Calculated properties

We ran r²SCAN+rVV10 on the copper (100)/tristrontium silicate (100) interface (remark: this method failed a lab check: work of separation) and found that its ideal work of separation (W$_{sep}$) is 0.808 J m-2.